DFT results

r2SCAN meta-GGA run on Ru2MnTa3 [Cmmm] finished: ħω_p = 3.90 eV, Fermi velocity v_F (rms) = 3.50 ×10⁵ m/s, ρ_0λ product = 12.7 ×10⁻¹⁶ Ω m², minimum plasma frequency = 3.57 eV, largest principal value of ω_p = 4.16 eV, ρλ product along the best axis = 10.7 ×10⁻¹⁶ Ω m²
r2SCAN meta-GGA run on Pt7ScCa2Si3 [I-4m2] finished: ħω_p = 3.00 eV, Fermi velocity v_F (rms) = 5.06 ×10⁵ m/s, ρ_0λ product = 28.6 ×10⁻¹⁶ Ω m², minimum plasma frequency = 1.56 eV, largest principal value of ω_p = 3.51 eV, ρλ product along the best axis = 20.9 ×10⁻¹⁶ Ω m²
r2SCAN meta-GGA run on ZnRhSc3 [Cmcm] finished: ħω_p = 2.33 eV, Fermi velocity v_F (rms) = 2.37 ×10⁵ m/s, ρ_0λ product = 23.6 ×10⁻¹⁶ Ω m², minimum plasma frequency = 2.06 eV, largest principal value of ω_p = 2.76 eV, ρλ product along the best axis = 17.7 ×10⁻¹⁶ Ω m²
r2SCAN meta-GGA run on Ga4Ni4Ca [P4_2/nmc] finished: ħω_p = 4.18 eV, Fermi velocity v_F (rms) = 4.01 ×10⁵ m/s, ρ_0λ product = 12.5 ×10⁻¹⁶ Ω m², minimum plasma frequency = 3.98 eV, largest principal value of ω_p = 4.57 eV, ρλ product along the best axis = 12.3 ×10⁻¹⁶ Ω m²
r2SCAN+rVV10 run on La2Sn3Bi3 [Pmmm] finished: ħω_p = 6.10 eV, Fermi velocity v_F (rms) = 8.14 ×10⁵ m/s, ρ_0λ product = 11.8 ×10⁻¹⁶ Ω m², minimum plasma frequency = 5.90 eV, largest principal value of ω_p = 6.42 eV, ρλ product along the best axis = 11.3 ×10⁻¹⁶ Ω m²
r2SCAN meta-GGA run on Al12CuMg16 [Cm] finished: ħω_p = 4.15 eV, Fermi velocity v_F (rms) = 6.42 ×10⁵ m/s, ρ_0λ product = 19.9 ×10⁻¹⁶ Ω m², minimum plasma frequency = 4.10 eV, largest principal value of ω_p = 4.18 eV, ρλ product along the best axis = 19.7 ×10⁻¹⁶ Ω m²
r2SCAN meta-GGA run on SnScLa2 [P4/mmm] finished: ħω_p = 2.88 eV, Fermi velocity v_F (rms) = 2.66 ×10⁵ m/s, ρ_0λ product = 17.2 ×10⁻¹⁶ Ω m², minimum plasma frequency = 2.31 eV, largest principal value of ω_p = 3.13 eV, ρλ product along the best axis = 14.6 ×10⁻¹⁶ Ω m²
r2SCAN+rVV10 run on HfSbTe [Immm] finished: ħω_p = 1.58 eV, Fermi velocity v_F (rms) = 4.18 ×10⁵ m/s, ρ_0λ product = 92.4 ×10⁻¹⁶ Ω m², minimum plasma frequency = 0.93 eV, largest principal value of ω_p = 2.04 eV, ρλ product along the best axis = 64.6 ×10⁻¹⁶ Ω m²
r2SCAN meta-GGA run on PtLa3 [Cmcm] finished: ħω_p = 2.79 eV, Fermi velocity v_F (rms) = 2.67 ×10⁵ m/s, ρ_0λ product = 18.2 ×10⁻¹⁶ Ω m², minimum plasma frequency = 2.63 eV, largest principal value of ω_p = 2.92 eV, ρλ product along the best axis = 16.7 ×10⁻¹⁶ Ω m²
r2SCAN meta-GGA run on Zr6SnBi [Amm2] finished: ħω_p = 2.88 eV, Fermi velocity v_F (rms) = 3.32 ×10⁵ m/s, ρ_0λ product = 20.7 ×10⁻¹⁶ Ω m², minimum plasma frequency = 2.33 eV, largest principal value of ω_p = 3.19 eV, ρλ product along the best axis = 18.1 ×10⁻¹⁶ Ω m²
r2SCAN+rVV10 run on Mn12Rb7Sb12 [C2/m] finished: ħω_p = 1.17 eV, Fermi velocity v_F (rms) = 5.50 ×10⁵ m/s, ρ_0λ product = 206 ×10⁻¹⁶ Ω m², minimum plasma frequency = 0.05 eV, largest principal value of ω_p = 2.02 eV, ρλ product along the best axis = 68.7 ×10⁻¹⁶ Ω m²
r2SCAN meta-GGA run on CuPt2Pd [P4/mmm] finished: ħω_p = 6.74 eV, Fermi velocity v_F (rms) = 4.19 ×10⁵ m/s, ρ_0λ product = 5.66 ×10⁻¹⁶ Ω m², minimum plasma frequency = 5.95 eV, largest principal value of ω_p = 7.10 eV, ρλ product along the best axis = 5.16 ×10⁻¹⁶ Ω m²
r2SCAN+rVV10 run on SrLa3Se4 [Cmmm] finished: ħω_p = 4.05 eV, Fermi velocity v_F (rms) = 6.14 ×10⁵ m/s, ρ_0λ product = 19.3 ×10⁻¹⁶ Ω m², minimum plasma frequency = 3.84 eV, largest principal value of ω_p = 4.36 eV, ρλ product along the best axis = 17.2 ×10⁻¹⁶ Ω m²
r2SCAN+rVV10 run on Y8Si3AsTe3 [R-3m] finished: ħω_p = 2.21 eV, Fermi velocity v_F (rms) = 4.45 ×10⁵ m/s, ρ_0λ product = 47.3 ×10⁻¹⁶ Ω m², minimum plasma frequency = 1.89 eV, largest principal value of ω_p = 2.35 eV, ρλ product along the best axis = 41.9 ×10⁻¹⁶ Ω m²
r2SCAN meta-GGA run on Zn4NbSc [F-43m] finished: ħω_p = 3.35 eV, Fermi velocity v_F (rms) = 4.54 ×10⁵ m/s, ρ_0λ product = 21.4 ×10⁻¹⁶ Ω m², transport spin polarisation = -28 %
r2SCAN meta-GGA run on Nb2Te2S [P21/m] finished: ħω_p = 1.90 eV, Fermi velocity v_F (rms) = 2.94 ×10⁵ m/s, ρ_0λ product = 42.2 ×10⁻¹⁶ Ω m², minimum plasma frequency = 1.21 eV, largest principal value of ω_p = 2.73 eV, ρλ product along the best axis = 21.6 ×10⁻¹⁶ Ω m²